Calculated properties

r²SCAN+rVV10 gives amorphous Sn–Ge–Te–Se (11 at.% Sn, 24 at.% Ge, 27 at.% Te and 38 at.% Se) (remark: a learned potential made the glass; its conductivities tend to be high) an amorphous limit of thermal conductivity (Cahill–Pohl) at 300 K of 0.27 W/m-K, a high-temperature amorphous limit of thermal conductivity (Cahill–Pohl) of 0.28 W/m-K, a longitudinal sound velocity of 2.36 km/s and a transverse elastic wave velocity of 1.27 km/s.
r2SCAN meta-GGA gives ordered ZrGe0.125Si0.875 (space group #2) an absolute ratio of negative- to positive-Grüneisen mode contributions to thermal expansion at 300 K, calculated with r²SCAN of 0.00 % and a r2SCAN full-QHA average linear CTE at 300 K of 7.9 ×10⁻⁶ K⁻¹.
r²SCAN+rVV10 with HSE06 band edges gives a NaF(100)/LiO(10-10) heterostructure, fit 3 a VBO (NaF relative to LiO) of -3.36 eV and a CBO (NaF relative to LiO) of 1.12 eV.
r²SCAN+rVV10 gives TaNa5S4Cl2 (space group #38) an atomisation energy per atom including spin-orbit effects of 3.93 eV atom⁻¹.
r2SCAN meta-GGA predicts that W2BaTeO9 (space group #4) (at 600 K) has a percentage ratio of third-order to harmonic forces under classical thermal sampling of 20, a percent 4-phonon contribution to τ⁻¹ of heat-carrying phonons of 21 and a coherences' conductivity κC as a percentage of total lattice thermal conductivity of 56.
r2SCAN meta-GGA predicts that a monoclinic indium germanate(110) slab (outermost layer 2 O, subsurface In, from the bulk band edges) has an E_vac − E_VBM of 7.98 eV.
r2SCAN meta-GGA gives Pt2Pd6Ge (space group #2) a mean Pd Bader volume of 14.8 Å^3, a mean Pt Bader volume of 16.6 Å^3 and a mean Ge Bader volume of 12.7 Å^3.
r²SCAN+rVV10 gives Cu2BaGeSe4 (space group #152) a slope of Eg versus pressure of 74.3 meV/GPa, a computed band-gap deformation potential dE_g/d ln V of -3.98 eV, a computed logarithmic volume derivative of the minimum direct bandgap of -3.90 eV and a modulus of hydrostatic compression of 53.5 GPa.